1. amorphous In76Si13Sn6W5 oxide: r²SCAN+rVV10 (remark: a learned potential made the glass; this method failed its lab check; its conductivities tend to be low) Allen-Feldman thermal conductivity (600 K) 0.780 W/(m K)
2. amorphous Hf83Al17 oxide: r²SCAN+rVV10 (remark: a learned potential made the glass; this method failed its lab check; its conductivities tend to be low) Allen-Feldman thermal conductivity (100 K) 0.405 W/(m K), Allen-Feldman thermal conductivity (150 K) 0.571 W/(m K), Allen-Feldman thermal conductivity (200 K) 0.702 W/(m K), Allen-Feldman thermal conductivity (250 K) 0.799 W/(m K), Allen-Feldman thermal conductivity (400 K) 0.960 W/(m K), Allen-Feldman thermal conductivity (500 K) 1.01 W/(m K)
3. amorphous Zr68Hf16Y16 oxide: r²SCAN+rVV10 (remark: a learned potential made the glass; this method failed its lab check; its conductivities tend to be low) Allen-Feldman thermal conductivity (100 K) 0.480 W/(m K), Allen-Feldman thermal conductivity (150 K) 0.681 W/(m K), Allen-Feldman thermal conductivity (200 K) 0.824 W/(m K), Allen-Feldman thermal conductivity (250 K) 0.922 W/(m K), Allen-Feldman thermal conductivity (400 K) 1.07 W/(m K), Allen-Feldman thermal conductivity (500 K) 1.12 W/(m K)
4. amorphous Hf63Si37 oxide: r²SCAN+rVV10 (remark: a learned potential made the glass; this method failed its lab check; its conductivities tend to be low) Allen-Feldman thermal conductivity (600 K) 0.789 W/(m K)